First-principles data

[PBEsol] tetragonal Y₄Co₄SiGe₃ (I4mm, #107): volume of the unit cell = 415.6 Å³, number of formula units Z = 2
[SevenNet-l3i5+D3(BJ) (machine-learned potential)] Na2CO3 (P63/mmc): cell volume = 146.1 Å³, number of formula units Z = 2
[PBEsol] hexagonal FeWN₂ (P-6m2, #187): unit cell volume (8 atoms) = 74.39 Å³
[r²SCAN+rVV10] orthorhombic Ca₂PrPd₃ (Cmmm, #65): volume of the conventional unit cell = 529.2 Å³, number of atoms in the cell = 24, volume per atom = 22.05 Å³
[PBE0] monoclinic NaAlSi₆O(CN₂)₄N₆ (P2₁, #4): cell volume (54 atoms) = 727.4 Å³
[PET-OMat-S (machine-learned potential)] tetragonal Mn₄Ru₂Al₃Ga₃ (I4/mmm, #139): volume of the conventional unit cell = 323.3 Å³, number of formula units Z = 2
[r2SCAN] tetragonal CsMn₄P₃ (P4/mmm, #123): volume of the conventional unit cell (Z = 1) = 172.2 Å³
[r2SCAN] CsSbSe2 (C2/c): cell volume V (Z = 4) = 666.2 Å³
[HSE06+D3] InSiTe3 (R-3): unit-cell volume (hexagonal axes, Z = 6) = 868.2 Å³
[r2SCAN] orthorhombic ordered Cd₀.₄Hg₀.₆Te (Imm2, #44): unit cell volume = 708.1 Å³, number of atoms in the cell = 20
[PBEsol] KLiSe (P4/nmm): cell volume V = 142.8 Å³, number of atoms in the cell = 6
[r2SCAN] Ac2AgCd (Fm-3m): unit-cell volume = 518.9 Å³, number of atoms in the cell = 16